DFT results

* Magnéli phase V<sub>4</sub>O<sub>7</sub>: revPBE+D3 formation energy -2.2 eV/atom; vs experiment: formation enthalpy = -631 kcal/mol (298 K)
* Ba2CaCdTi2Se8 (Pm): r2SCAN formation energy -1.6 eV/atom
* Zn<sub>2</sub>Cd<sub>2</sub>PSeSBr (P2<sub>1</sub>, monoclinic): r2SCAN formation energy -0.7 eV/atom
* Sr2Cu2GaAlO7 (Ima2): r2SCAN+U formation energy -2.3 eV/atom
* Mo<sub>2</sub>VTa<sub>2</sub> (R-3m, rhombohedral): PBEsol formation energy -0.1 eV/atom
* SnAg<sub>2</sub>Y<sub>2</sub> (P4/mbm, tetragonal): r2SCAN formation energy -0.5 eV/atom
* CaMg2Zn12GeF32 (C2): r2SCAN+rVV10 formation energy -2.8 eV/atom
* Ga<sub>4</sub>CuNi<sub>2</sub> (I4/mmm, tetragonal): PBEsol formation energy -0.2 eV/atom
* Al<sub>2</sub>NiTc<sub>2</sub>Cr<sub>4</sub>B<sub>6</sub> (Cmmm, orthorhombic): PBEsol formation energy -0.6 eV/atom
* Al<sub>3</sub>Zn<sub>11</sub>Ag<sub>2</sub> (P-6m2, hexagonal): r2SCAN+rVV10 formation energy 0.0 eV/atom
* A15 V<sub>3</sub>Si: PET-OMat-S (machine-learned potential) formation energy -0.5 eV/atom; vs experiment: formation enthalpy = -36 kcal/mol (298 K)
* AlN<sub>0.031</sub>As<sub>0.969</sub> (F-43m, cubic), random mixed crystal: r2SCAN formation energy -0.6 eV/atom
* ZnTi<sub>3</sub>C<sub>2</sub> (P6<sub>3</sub>/mmc, hexagonal): PBEsol formation energy -0.7 eV/atom
* M'-LuTaO4 (P2/c): r2SCAN formation energy -3.5 eV/atom
* Sr2PtZn (R3m): MS1 formation energy -0.6 eV/atom
* BiSm<sub>3</sub>Na<sub>4</sub>Se<sub>8</sub> (R-3m, rhombohedral): r2SCAN+rVV10 formation energy -1.7 eV/atom